r2SCAN+rVV10 predicts that AgGa5Te8 (C2) has a Pugh's ratio B/G of 1.80, a vl of 3.29 km s⁻¹, a sound velocity vT (shear mode) of 1.86 km s⁻¹, a Debye sound velocity vD of 2.07 km s⁻¹, a Debye temperature TD of 197 K and a κ_min of 0.40 W/(m·K).

HSE06 with spin–orbit coupling predicts that hole-type charge carriers in Aurivillius-phase barium bismuth niobate has a 600 K Seebeck coefficient when doped to 1e+18 carriers per cubic centimeter of 720 uV/K, a 600 K Seebeck coefficient when doped to 1e+19 carriers per cubic centimeter of 522 uV/K, a 600 K Seebeck coefficient when doped to 1e+20 carriers per cubic centimeter of 326 uV/K and a 600 K Seebeck coefficient when doped to 1e+21 carriers per cubic centimeter of 141 uV/K.

HISS gives MgTaPt2 (P4/mmm) a theoretical VBM–CBM gap of 0.00 eV.

r2SCAN+rVV10 predicts that BiPt2Te3 (P-3m1) has a formation enthalpy of -0.39 eV/atom.

r2SCAN+rVV10 predicts that Cd2Br3F (C2/m) (at 300 K) has a 50% quantile of the κL-weighted phonon frequency distribution for a 100 nm grain size of 40 cm^-1 and a 90% quantile of the κL-weighted phonon frequency distribution for a 100 nm grain size of 86 cm^-1.

DFT (r2SCAN) gives Mg3Ta6O11 (P-3m1) a formation enthalpy of -2.69 eV/atom.

DFT (r2SCAN) gives Ca2Y (Cmcm) a resistivity × MFP, worst axis of 56.5 ×10⁻¹⁶ Ω m².

DFT (r2SCAN) gives PtAu4Zn5 (P4/mmm) an optical dielectric constant (real part, 633 nm) of -15 and an imaginary part of the dielectric function at 633 nm of 6.5.

DFT (r2SCAN) gives La3Ni7Ge4 (C2/m) a bare conduction-electron plasma energy Ep of 2.77 eV, a lowest principal unscreened plasma frequency of 2.14 eV, an energy of the lowest plasmon mode of 14.36 eV, a −ε′/ε″ (633 nm) of 0.12, an αs (opaque sample) of 43 % and a luminous transmittance T_lum for a 10 nm thin film of 26 %.

DFT (PBEsol) gives K2NiF4-type Sr2FeO4 an electrical resistivity along the a axis at 300 K of 44 μΩ cm and an electrical resistivity along the c axis at 300 K of 360 μΩ cm.

DFT (r2SCAN) gives Pt7Bi (Fm-3m) a volume per atom of 16.4 Å^3/atom.

DFT (r2SCAN) gives PaPd6Cu (P4/mmm) an electronic DOS at the Fermi energy of 0.27 per eV per atom.

HISS gives Tl2MnSiSe4 (I-42m) a theoretical VBM–CBM gap of 1.35 eV.

hybrid DFT (HSE06) predicts that CaVO2 (R-3m) has a maximum on-site magnetic moment of 2.21 μ_B, a volume magnetization μ0M of 0.00 T and a ferromagnetic stabilization energy relative to the lowest competing magnetic order of -131 meV per magnetic atom.

r2SCAN+rVV10 predicts that C6H22CuN4O8 (P-1) has a convex hull distance ΔE_hull of 83 meV atom⁻¹, a cohesive energy per atom of 4.15 eV/atom and a D_calc of 1.85 g/cm^3.

PBEsol+DMFT at 600 K with a fixed double counting, paramagnetic predicts that Zr2NiP2 (P63/mmc) has a DMFT-calculated electronic gap of the paramagnet of 0.0 eV, an effective mass enhancement from dynamical mean-field theory of 1.03, a linear specific-heat coefficient γ (DMFT, per f.u.) of 1.6 mJ/(mol K²), a largest DMFT instantaneous on-site magnetic moment (z component) of 0.96 μ_B and a largest long-time local moment (z component, paramagnetic DMFT) of 0.03 μ_B.

DFT (r2SCAN) gives LiIn2SbTe2 (I-4m2) (+0.75% biaxial strain in the (110) plane) a wavenumber of the lowest-lying optical phonon at the Brillouin zone centre (negative if imaginary) of 39.53 cm^-1.

hybrid DFT (HSE06) gives the Mg_Cu defect in stannite-type copper cadmium tin selenide (remark: further charges may be stable) a (+1/0) thermodynamic transition level above the valence band edge of 0.61 eV and a (+1/0) thermodynamic transition level below the conduction band edge of 0.00 eV.

DFT (r2SCAN) predicts that Dy2O2(SO4) (dysprosium oxysulfate) (C2/c) (at 600 K) has a median heat-carrier speed in the least thermally conductive direction of 1.7 km s⁻¹ and a median lifetime of phonons carrying heat along the worst-conducting direction of 3.0 ps.

r2SCAN with HSE06 band edges predicts that MgAu on GaN(000-1) (remark: this method failed its lab check) has a φBn of 1.29 eV and a φBp of 1.86 eV.

DFT (r2SCAN) gives ScMnCoSi2 (I-4m2) a partial DOS of Sc 3d states at EF per eV and Sc atom of 0.39, a partial DOS of Mn 3d states at EF per eV and Mn atom of 0.42, a partial DOS of Co 3d states at EF per eV and Co atom of 0.67 and a partial DOS of Si 3p states at EF per eV and Si atom of 0.18.

DFT (r2SCAN) predicts that PbNpBO6 (C2) has a volume per atom of 13.5 Å^3/atom.

DFT (r2SCAN) predicts that the (131) surface of Sr4Cu2O7 (Cmmm) has a surface energy σ of 0.75 J/m².

DFT (r2SCAN) predicts that La2AgGa (P4/mmm) has a d(log moment)/d(log volume) of -2.06 and a bulk modulus of elasticity of 53.7 GPa.